First-principles data

BL SnI2; r²SCAN+rVV10 (remark: this method failed a lab check: normal stiffness); normal stiffness: 29.7 GPa/nm
As6Ca5Sn2 [Pbam], tin-on-arsenic antisite defect, Wyckoff site 4g, x = 0.13, y = 0.8, z = 0; r²SCAN+rVV10 with HSE06 band edges; transition level above valence band (0/-1): 0.01 eV; transition level below conduction band (0/-1): 0.79 eV